LiBrO4·3H2O (P63mc); r2SCAN+rVV10 shifted to the HSE06 gap; photon energy at which the direct absorption coefficient reaches 1 μm⁻¹: 6.13 eV; computed absorption edge offset above E_g: 0.54 eV; photon energy at which the direct absorption coefficient reaches 10 μm⁻¹: 7.10 eV; direct-transition absorption coefficient α(589 nm): 0.00 per μm; ideal solar conversion efficiency of a 0.5 micron thick PV cell without phonon-assisted absorption: 0.0 %
wurtzite BeO, [0001], [1-100] shear strain component = +1.8%; GGA-PBEsol; lowest ω_opt(Γ) (< 0 if imaginary): 323.4 cm-1; lattice thermal conductivity (κ_xx + κ_yy + κ_zz)/3 at room temperature: 360.9 W m⁻¹ K⁻¹; phonon thermal conductivity κ_ph in the plane normal to c at room temperature: 362.7 W m⁻¹ K⁻¹; c-axis phonon thermal conductivity κ_ph at room temperature: 357.1 W m⁻¹ K⁻¹; average κ_L at room temperature (isotopically pure): 368.5 W m⁻¹ K⁻¹ [experiment: unstrained BeO (P63mc): thermal conductivity 250 W/(m K) (substrate), thermal conductivity 240 W/(m K) (298 K); unstrained BeO (bromellite, P63mc): thermal conductivity 370 W/(m K) (in the basal plane)]